Crystal & Symmetry & Functional & Result \\
\hline
HgGa$_{2}$O$_{4}$ & Fd$\bar{3}$m, #227 & the study of doping limits (r2SCAN, against HSE06's band edges) & n-type doping limit below the conduction-band bottom -0.448 eV; p-type doping limit above the valence-band top 2.40 eV \\
HfGe$_{2}$O$_{6}$ & C2/c, #15 & the study of doping limits (r2SCAN, against HSE06's band edges) & n-type doping limit below the conduction-band bottom 0.94 eV \\